InIrO (R-3) | PET-MAD, harmonic, at constant volume, on a structure that the potential relaxed and DFT didn't | harmonic heat capacity at 298 K by a learned potential 65.4 J/(mol K)
lanthanum palladium vanadium oxide LaPd₂VO₆ (P1̄) | PET-MAD, harmonic, at constant volume, on a structure that the potential relaxed and DFT didn't | harmonic heat capacity at 298 K by a learned potential 193 J/(mol K)
lanthanum bismuth ruthenium oxide LaBiRuO₅ (P2₁/c) | PET-OMat, harmonic, at constant volume, on a structure that the potential relaxed and DFT didn't | harmonic heat capacity at 298 K by a learned potential 167.2 J/(mol K)
barium indium oxide BaInO (Pbcm) | a learned potential, harmonic, at constant volume, without any electrons' part, on a structure that the potential relaxed and DFT didn't | harmonic heat capacity at 298 K by a learned potential 71.4 J/(mol K)
Zr₅Ge₃Te (C2/c) | a learned potential, harmonic, at constant volume, without any electrons' part, on a structure that the potential relaxed and DFT didn't | harmonic heat capacity at 298 K by a learned potential 210.6 J/(mol K)
Ag2Fe2ZrO5 (P-1) | PET-OMat, harmonic, at constant volume, on a structure that the potential relaxed and DFT didn't | harmonic heat capacity at 298 K by a learned potential 206 J/(mol K)
chromium tin fluoride CrSnF₇ (C222₁) | PET-OMat, harmonic, at constant volume, on a structure that the potential relaxed and DFT didn't | harmonic heat capacity at 298 K by a learned potential 185.4 J/(mol K)
strontium aluminum oxide Sr₂Al₂O₅ (P1̄) | PET-MAD, harmonic, at constant volume, on a structure that the potential relaxed and DFT didn't | harmonic heat capacity at 298 K by a learned potential 166.5 J/(mol K)